DFT results

Ta6NbAl (#200) was studied in r2SCAN meta-GGA, where its bulk modulus K equals 192 GPa.
HfTa2TiSi2 (Pmc21) was studied in r2SCAN meta-GGA, where its bulk modulus K equals 185 GPa.
Within r2SCAN+U+rVV10, PbNi(BO3)2 (#148) is found to have a bulk modulus K of 162 GPa.
rutile SnO2 (P42/mnm) was studied in r2SCAN meta-GGA, where its bulk modulus K equals 207 GPa. In experiments on SnO2 (P42/mnm), the bulk modulus is 218 GPa (rutile, K' assumed 7).
Within r2SCAN meta-GGA, Ca2AlSbO6 (#14) is found to have a bulk modulus K of 183 GPa.
BeNiF6 (#61) was studied in r2SCAN+rVV10, where its bulk modulus K equals 36 GPa.
Mg4Cu3AgSb4 (#215) was studied in DFT (PBEsol), where its bulk modulus K equals 73 GPa.
Within r2SCAN+U+rVV10, CuNbO3 (#161) is found to have a bulk modulus K of 183 GPa.
Within HSE06 hybrid DFT, BaCa3O4 (#221) (constrained to the SrCa3O4 lattice) (remark: doubtful: two programs disagree under PBEsol) is found to have a bulk modulus K of 142 GPa.
Ni4Cu2InGa (#139) was studied in PET-OMat-S (machine-learned potential), where its bulk modulus K equals 155 GPa.
Within r2SCAN meta-GGA, Al4TiO8 (#12) is found to have a bulk modulus K of 186 GPa.
Sr2Ca2SiGe (Imma) was studied in optPBE-vdW, where its bulk modulus K equals 33 GPa.
Ca3MgFe4(CO3)10 (#1) was studied in r2SCAN+U, where its bulk modulus K equals 48 GPa.
Within r2SCAN meta-GGA, Ba2Mg3Pd2 (C2/m) is found to have a bulk modulus K of 36 GPa.
Within r2SCAN+rVV10, TlInBr3 (#14) is found to have a bulk modulus K of 12 GPa.
MgIrGe (#62) was studied in r2SCAN meta-GGA, where its bulk modulus K equals 144 GPa.
Within Stillinger-Weber (force field), Zn5S4Te (#119) is found to have a bulk modulus K of 88 GPa.
Within r2SCAN meta-GGA, SrAgIn2Sn (#107) is found to have a bulk modulus K of 50 GPa.
Ti5GaSb2 (#140) was studied in r2SCAN meta-GGA, where its bulk modulus K equals 128 GPa.
Within r2SCAN meta-GGA, TiAu4Al (#12) is found to have a bulk modulus K of 159 GPa.
Ca3Si (#62) was studied in r2SCAN meta-GGA, where its bulk modulus K equals 27 GPa.
Ba2GeS4 (P21/m) was studied in r2SCAN meta-GGA, where its bulk modulus K equals 31 GPa.
Ba4AsTe2I (I4/mmm) was studied in DFT (PBEsol), where its bulk modulus K equals 30 GPa.
Within r2SCAN meta-GGA, Mg5Au4Zn4 (#87) is found to have a bulk modulus K of 82 GPa.